DFT results

Formula; Symmetry; Case; Functional; Remark; Result
chalcopyrite AgInSe2; -; -; HSE06+SOC; -; "undoped electrical conductivity over relaxation time at 600 K 0.00050 ×10¹⁸ per Ω m s; undoped electrical conductivity over relaxation time at 900 K 0.018 ×10¹⁸ per Ω m s"
trigonal Al2PAs; #156; at 0.5 GPa; PET-MAD-S 1.6 (machine-learned potential); -; V/N 21.6 Å³/atom
tetragonal CoNi2Cu; #123; -; DFT (r2SCAN); -; "elastic tensor component C11 353 GPa; elastic tensor component C12 71.3 GPa; elastic tensor component C13 168 GPa; elastic tensor component C33 278 GPa; elastic tensor component C44 133 GPa; elastic tensor component C66 39.4 GPa"
ε-Co3N; -; -; DFT (r2SCAN); without LO-TO splitting; highest-frequency Γ mode without LO–TO splitting 601 cm⁻¹
monoclinic K3Sm2ErSe6; #12; -; r2SCAN+rVV10; -; formation enthalpy -2.05 eV/atom
orthorhombic MnPd2O6; #58; -; r2SCAN shifted to the HSE06 gap; -; "long-wavelength limit of the optical refractive index n∞ 3.46; ε∞ 12.0; n at 589 nm 3.96; Δn(λ → ∞) 0.122; Δn at 589 nm 0.334; direct optical absorption onset E_onset at 1 μm⁻¹ 1.61 eV"
rhombohedral InAlPAs; #160; +1% biaxial strain in the (0001) plane; DFT-PBEsol; -; "min. optical phonon freq. at Γ (imag. as negative) 60.68 cm⁻¹; κl,avg (300 K) 30.87 W/mK; 300 K lattice thermal conductivity (LTC) transverse to the c axis 33.45 W/mK; κph ∥ c at 300 K 25.73 W/mK; average lattice thermal conductivity of the isotopically pure crystal at 300 K 30.97 W/mK"
rhombohedral Cu3ZnSi; #166; -; DFT (r2SCAN); -; "plasma energy 4.65 eV; vF,rms 6.62 ×10⁵ m/s; product of resistivity and mean free path 16.2 ×10⁻¹⁶ Ω m²; lowest Drude plasma frequency 4.37 eV; highest plasma frequency ωp in any direction 4.79 eV; ρ × λ (best axis) 15.3 ×10⁻¹⁶ Ω m²"
chalcopyrite CdSiAs2; #122; +3% shear strain between [110] and [001]; hybrid DFT (HSE06); -; min. optical phonon freq. at Γ (imag. as negative) 52.49 cm⁻¹
rhombohedral Ga2SnTe; #160; -; r2SCAN+rVV10; -; "crystal density 5.39 g/cm^3; energy relative to competing phases 91 meV per atom; cohesive energy per atom 3.13 eV/atom; D(EF) 0.16 per eV per atom"
orthorhombic LaNi10Si2; #71; -; DFT (r2SCAN); -; "shortest Ni–Si distance 2.32 Å; distance between nearest nickel atoms 2.35 Å; shortest La–Ni distance 2.78 Å"
hexagonal Ti2Mn3Al; #194; double counting: fixed, bands: r2scan, kelvin: 600; r2SCAN+DMFT at 600 K with a fixed double counting; -; percentage of magnetic-ion-derived states at the poorer edge of the DMFT gap Eg, reported as 0 if Eg is zero or set by a wide band 0.00 %